Q: What does r2SCAN+rVV10 give for C15H10AgN5O4 in P21?
A: The EFG tensor eigenvalue Vzz for Ag is 12.1 ×10²¹ V/m² and the asymmetry parameter of the electric field gradient at Ag is 0.76.

Task: estimate the r2SCAN result for VRh4Pt2 in #12.
Answer: EFG tensor eigenvalue Vzz for V -0.84 ×10²¹ V/m², asymmetry parameter of the electric field gradient at V 0.91, abs(CQ) for V 1.06 MHz and highest zero-field quadrupole resonance frequency of the V nuclei 0.207 MHz

Task: estimate the r2SCAN+rVV10 result for Ba3Sb2 in P-3m1.
Answer: EFG tensor eigenvalue Vzz for Sb -0.54 ×10²¹ V/m², asymmetry parameter of the electric field gradient at Sb 0.00, abs(CQ) for Sb 7.11 MHz and highest zero-field quadrupole resonance frequency of the Sb nuclei 2.13 MHz

Q: What does r2SCAN give for BiGaF6 in #148?
A: The EFG tensor eigenvalue Vzz for Bi is -3.23 ×10²¹ V/m², the asymmetry parameter of the electric field gradient at Bi is 0.00, the abs(CQ) for Bi is 32.9 MHz, the highest zero-field quadrupole resonance frequency of the Bi nuclei is 5.49 MHz, the EFG tensor eigenvalue Vzz for Ga is -0.56 ×10²¹ V/m² and the asymmetry parameter of the electric field gradient at Ga is 0.00.

Q: What does r2SCAN+rVV10 give for Ag2SnTe3 in #36?
A: The EFG tensor eigenvalue Vzz for Ag is 3.55 ×10²¹ V/m², the asymmetry parameter of the electric field gradient at Ag is 0.39, the EFG tensor eigenvalue Vzz for Sn is -10.1 ×10²¹ V/m² and the asymmetry parameter of the electric field gradient at Sn is 0.75.

Task: estimate the r2SCAN result for Fr2AgIrF6 in Fm-3m.
Answer: EFG tensor eigenvalue Vzz for Fr 0.00 ×10²¹ V/m², EFG tensor eigenvalue Vzz for Ag 0.00 ×10²¹ V/m², EFG tensor eigenvalue Vzz for Ir 0.00 ×10²¹ V/m², EFG tensor eigenvalue Vzz for F 17.0 ×10²¹ V/m² and asymmetry parameter of the electric field gradient at F 0.00

Task: estimate the r2SCAN result for LaYRu4P4 in #123.
Answer: EFG tensor eigenvalue Vzz for Ru 1.74 ×10²¹ V/m², asymmetry parameter of the electric field gradient at Ru 0.63, abs(CQ) for Ru 19.4 MHz and highest zero-field quadrupole resonance frequency of the Ru nuclei 5.45 MHz

Q: What does r2SCAN+rVV10 give for LiMnP2S6 in #5?
A: The EFG tensor eigenvalue Vzz for Li is -0.041 ×10²¹ V/m², the asymmetry parameter of the electric field gradient at Li is 0.36, the abs(CQ) for Li is 0.040 MHz, the highest zero-field quadrupole resonance frequency of the Li nuclei is 0.020 MHz, the EFG tensor eigenvalue Vzz for Mn is 3.38 ×10²¹ V/m² and the asymmetry parameter of the electric field gradient at Mn is 0.21.

Task: estimate the r2SCAN+U result for Li4MnNbW2O12 in #1.
Answer: EFG tensor eigenvalue Vzz for Mn -5.16 ×10²¹ V/m², asymmetry parameter of the electric field gradient at Mn 0.13, abs(CQ) for Mn 41.2 MHz, highest zero-field quadrupole resonance frequency of the Mn nuclei 12.3 MHz, EFG tensor eigenvalue Vzz for Nb 5.21 ×10²¹ V/m² and asymmetry parameter of the electric field gradient at Nb 0.61

Q: What does r2SCAN+U+rVV10 give for KMnBr4 in #2?
A: The EFG tensor eigenvalue Vzz for K is -1.19 ×10²¹ V/m², the asymmetry parameter of the electric field gradient at K is 0.60, the abs(CQ) for K is 1.73 MHz, the highest zero-field quadrupole resonance frequency of the K nuclei is 0.915 MHz, the EFG tensor eigenvalue Vzz for Mn is -0.76 ×10²¹ V/m² and the asymmetry parameter of the electric field gradient at Mn is 0.30.

Q: What does r2SCAN give for AuGa in #63?
A: The EFG tensor eigenvalue Vzz for Ga is -7.44 ×10²¹ V/m², the asymmetry parameter of the electric field gradient at Ga is 0.84, the abs(CQ) for Ga is 30.8 MHz and the highest zero-field quadrupole resonance frequency of the Ga nuclei is 17.1 MHz.

Task: estimate the r2SCAN result for BaPb(CO3)2 in #15.
Answer: EFG tensor eigenvalue Vzz for Ba -3.87 ×10²¹ V/m², asymmetry parameter of the electric field gradient at Ba 0.45, abs(CQ) for Ba 22.1 MHz, highest zero-field quadrupole resonance frequency of the Ba nuclei 11.4 MHz, EFG tensor eigenvalue Vzz for Pb 4.22 ×10²¹ V/m² and asymmetry parameter of the electric field gradient at Pb 0.32

Q: What does r2SCAN give for Ho(SeO3)Cl in Pnma?
A: The EFG tensor eigenvalue Vzz for Se is -36.1 ×10²¹ V/m², the asymmetry parameter of the electric field gradient at Se is 0.17, the EFG tensor eigenvalue Vzz for Cl is 5.46 ×10²¹ V/m², the asymmetry parameter of the electric field gradient at Cl is 0.32, the abs(CQ) for Cl is 10.8 MHz and the highest zero-field quadrupole resonance frequency of the Cl nuclei is 5.49 MHz.

Task: estimate the r2SCAN result for LiBrO4·H2O in #15.
Answer: EFG tensor eigenvalue Vzz for Br -1.39 ×10²¹ V/m², asymmetry parameter of the electric field gradient at Br 0.23, abs(CQ) for Br 10.3 MHz and highest zero-field quadrupole resonance frequency of the Br nuclei 5.21 MHz

Q: What does r2SCAN+rVV10 give for La2YBi3 in Immm?
A: The EFG tensor eigenvalue Vzz for La is -0.92 ×10²¹ V/m², the asymmetry parameter of the electric field gradient at La is 0.35, the abs(CQ) for La is 4.61 MHz, the highest zero-field quadrupole resonance frequency of the La nuclei is 0.975 MHz, the EFG tensor eigenvalue Vzz for Y is 1.81 ×10²¹ V/m² and the asymmetry parameter of the electric field gradient at Y is 0.08.

Task: estimate the r2SCAN result for La6CoRuIn2 in #225.
Answer: EFG tensor eigenvalue Vzz for In 0.00 ×10²¹ V/m²

Task: estimate the r2SCAN result for Sc2CoGaC in P4/mmm.
Answer: EFG tensor eigenvalue Vzz for Sc -8.56 ×10²¹ V/m², asymmetry parameter of the electric field gradient at Sc 0.23, abs(CQ) for Sc 45.6 MHz, highest zero-field quadrupole resonance frequency of the Sc nuclei 9.71 MHz, EFG tensor eigenvalue Vzz for Co -11.2 ×10²¹ V/m² and asymmetry parameter of the electric field gradient at Co 0.03

Q: What does r2SCAN give for NbV2Rh3 in P4/mmm?
A: The EFG tensor eigenvalue Vzz for Nb is -3.86 ×10²¹ V/m², the asymmetry parameter of the electric field gradient at Nb is 0.00, the abs(CQ) for Nb is 29.9 MHz, the highest zero-field quadrupole resonance frequency of the Nb nuclei is 4.98 MHz, the EFG tensor eigenvalue Vzz for V is 1.04 ×10²¹ V/m² and the asymmetry parameter of the electric field gradient at V is 0.00.

Q: What does r2SCAN give for Au4In in #74?
A: The EFG tensor eigenvalue Vzz for In is 8.12 ×10²¹ V/m², the asymmetry parameter of the electric field gradient at In is 0.22, the abs(CQ) for In is 152 MHz and the highest zero-field quadrupole resonance frequency of the In nuclei is 25.2 MHz.

Q: What does r2SCAN give for Sr2PdAu3Ga4 in #115?
A: The EFG tensor eigenvalue Vzz for Sr is 1.08 ×10²¹ V/m², the asymmetry parameter of the electric field gradient at Sr is 0.65, the abs(CQ) for Sr is 7.97 MHz, the highest zero-field quadrupole resonance frequency of the Sr nuclei is 1.28 MHz, the EFG tensor eigenvalue Vzz for Pd is 7.29 ×10²¹ V/m² and the asymmetry parameter of the electric field gradient at Pd is 0.00.

Task: estimate the r2SCAN result for BaMgRuGa2 in #123.
Answer: EFG tensor eigenvalue Vzz for Ga -19.3 ×10²¹ V/m², asymmetry parameter of the electric field gradient at Ga 0.37, abs(CQ) for Ga 79.9 MHz and highest zero-field quadrupole resonance frequency of the Ga nuclei 40.8 MHz

Q: What does r2SCAN+rVV10 give for BaYAuSeS2 in #63?
A: The EFG tensor eigenvalue Vzz for Ba is -2.81 ×10²¹ V/m², the asymmetry parameter of the electric field gradient at Ba is 0.72, the abs(CQ) for Ba is 16.0 MHz, the highest zero-field quadrupole resonance frequency of the Ba nuclei is 8.68 MHz, the EFG tensor eigenvalue Vzz for Y is 3.31 ×10²¹ V/m² and the asymmetry parameter of the electric field gradient at Y is 0.00.

Q: What does r2SCAN give for Sr2Rh2Ga in #71?
A: The EFG tensor eigenvalue Vzz for Sr is -6.55 ×10²¹ V/m², the asymmetry parameter of the electric field gradient at Sr is 0.38, the abs(CQ) for Sr is 48.3 MHz, the highest zero-field quadrupole resonance frequency of the Sr nuclei is 7.96 MHz, the EFG tensor eigenvalue Vzz for Rh is -11.3 ×10²¹ V/m² and the asymmetry parameter of the electric field gradient at Rh is 0.48.

Q: What does r2SCAN give for KNaNdNbO5 in #129?
A: The EFG tensor eigenvalue Vzz for K is 1.84 ×10²¹ V/m², the asymmetry parameter of the electric field gradient at K is 0.00, the abs(CQ) for K is 2.68 MHz, the highest zero-field quadrupole resonance frequency of the K nuclei is 1.34 MHz, the EFG tensor eigenvalue Vzz for Na is 0.71 ×10²¹ V/m² and the asymmetry parameter of the electric field gradient at Na is 0.00.